* Mg₂ZnP₂ (#156), native phosphorus interstitial: HSE06 (1−/1+) charge transition level above the VBM 0.70 eV, (1−/1+) charge transition level below the CBM 0.95 eV